{"compound": "calcium lead magnesium chloride (CaPbMgCl₆)", "space_group": "P-31c, #163", "method": "r²SCAN shifted to the HSE06 gap + spin-orbit coupling", "lowest photon energy with direct absorption coefficient α_dir ≥ 1 μm⁻¹ [eV]": 4.24, "calculated E_onset − E_g [eV]": 0.04, "lowest photon energy with direct absorption coefficient α_dir ≥ 10 μm⁻¹ [eV]": 4.49, "direct-transition absorption coefficient α(589 nm) [per μm]": 0.00, "ideal solar cell efficiency η (thickness L = 0.5 μm, direct absorption) [%]": 0.0}
{"compound": "Ta₃WCu₄Al₄ intermetallic", "space_group": "Cm, #8", "system": "neutral Ta monovacancy (next to 7 Al, 5 Cu and 4 Ta), supercell size: 36 atoms, reference: pure elements", "method": "HSE06", "remark": "doubtful: it includes the strain energy of another functional's geometry", "E_f [eV]": 3.5}
{"compound": "ReRu₂ intermetallic", "space_group": "P6₃/mmc, #194", "method": "r²SCAN-L", "average DOS within approximately ±0.2 eV of the Fermi level [states/eV per atom]": 0.764}
{"compound": "Ca₂OTe", "space_group": "P4/nmm, #129", "method": "PBEsol", "lowest zone-center optical phonon frequency (negative if imaginary) [cm⁻¹]": 58.94, "average electronic part of the relative permittivity": 5.881, "n_avg (long-wavelength limit, mean over directions)": 2.425}
{"compound": "AgSSeY", "space_group": "R-3m, #166", "method": "LDA", "remark": "doubtful: it includes the strain energy of another functional's geometry", "energy difference ΔE with respect to the P21 phase [meV atom⁻¹]": 40.02}
{"compound": "barium hafnium niobium oxide (Ba₃HfNb₄O₁₅)", "space_group": "P4bm, #100", "method": "r2SCAN", "crystallographic density D_x [g/cm3]": 6.14, "energy relative to competing phases [meV atom⁻¹]": 25, "E_coh [eV atom⁻¹]": 6.73}
{"compound": "ordered LiBaP₀.₅As₀.₅", "space_group": "P-6m2, #187", "method": "PET-OMat-S+D3(BJ) (machine-learned potential)", "lowest zone-center optical phonon frequency (negative if imaginary) [cm⁻¹]": 64.41, "mean phonon thermal conductivity κ_ph at a temperature of 300 K [W/(m·K)]": 2.354, "phonon thermal conductivity perpendicular to the c-axis at 300 K [W/(m·K)]": 2.406, "lattice contribution to the c-axis thermal conductivity at 300 K [W/(m·K)]": 2.250, "average lattice thermal conductivity of the isotopically pure crystal at 300 K [W/(m·K)]": 2.365}
{"compound": "radium copper mercury oxide (Ra₂CuHgO₄)", "space_group": "P4/mmm, #123", "method": "r2SCAN", "critical temperature for antiferromagnetic order [K]": 155, "T_MF [K]": 346, "Curie–Weiss temperature [K]": -313, "width of the magnon spectrum [meV]": 498, "maximum spin wave speed c_max [km s⁻¹]": 130}
{"compound": "lutetium copper oxide (LuCuO₂)", "space_group": "P6₃/mmc, #194", "system": "-1% (10-10) biaxial strain", "method": "r²SCAN+D3(BJ)-ATM", "calculated E_g [eV]": 2.9}
{"compound": "Ba3In2As2P2", "space_group": "Cm", "method": "r²SCAN0", "calculated E_g [eV]": 1.6}
{"compound": "lanthanum copper magnesium selenide (LaCuMgSe₃)", "space_group": "P2₁/m, #11", "method": "r2SCAN", "C11 [GPa]": 77.7, "C12 [GPa]": 34.2, "C13 [GPa]": 44.2, "C22 [GPa]": 130, "C23 [GPa]": 38.2, "C33 [GPa]": 100}
{"compound": "Te (10-10) covered by hexagonal CdS (10-10)", "method": "r²SCAN+rVV10", "interface separation energy [J/m2]": 0.275, "d_min (film–substrate) [Å]": 2.89, "dipole-induced potential shift at the interface [eV]": 0.735}
{"compound": "Ti₂AgIn₃ intermetallic", "space_group": "P4/mmm, #123", "method": "r2SCAN", "main component V_zz of the EFG tensor at Ti [×10²¹ V/m²]": 3.43, "η_Q(Ti)": 0.00, "magnitude of the Ti quadrupole coupling constant [MHz]": 20.5, "Ti NQR frequency ν_NQR (highest line) [MHz]": 4.39, "main component V_zz of the EFG tensor at Ag [×10²¹ V/m²]": 1.29, "η_Q(Ag)": 0.00}
{"compound": "sodium thallium plutonium chloride (Na₂TlPuCl₈)", "space_group": "P2/m, #10", "method": "r²SCAN+rVV10", "Pu-projected spin moment magnitude from a calculation with spin-orbit coupling [μB]": 4.47}
{"compound": "TiTa₆Mo₅ intermetallic", "space_group": "Cmmm, #65", "method": "r2SCAN", "N_3d(E_F) of Ti in states/(eV·Ti atom)": 1.79, "N_5d(E_F) of Ta in states/(eV·Ta atom)": 0.66, "N_4d(E_F) of Mo in states/(eV·Mo atom)": 0.72}
{"compound": "zinc hafnium nitride (ZnHfN₂)", "space_group": "Pna2₁, #33", "method": "r2SCAN", "calculated minimum direct band gap [eV]": 3.49}